ordered CuIn0.5Ga0.5O2 [P-3m1] by LDA -> conventional cell volume (8 atoms) 95.83 Å³
CuIrTe4 [P2_1/c] by r²SCAN+rVV10 -> volume of the conventional unit cell 279.5 Å³, number of formula units Z 2